[PBEsol + spin-orbit coupling] hexagonal Hf6NiSb2 (space group P-62m, no. 189): plasma energy ħω_p = 3.2 eV, Fermi-surface rms of the electron group velocity = 0.36 ×10⁶ m/s, N_↑(EF) + N_↓(EF) = 0.60 per eV per atom, EPC constant λ = 0.33, electron–phonon transport coupling constant λtr = 0.41, λtr-weighted median phonon energy = 12 meV
[PBEsol] Cu3Au-type Ni3Pt: Drude plasma energy ħω_p in the majority-spin channel = 4.9 eV, N(EF) for majority spin = 0.30 per eV per atom, electron-phonon coupling strength in the majority-spin channel = 0.12, majority-spin transport electron-phonon coupling constant = 0.11, minority-spin plasma energy = 4.6 eV, minority-spin DOS at EF = 1.61 per eV per atom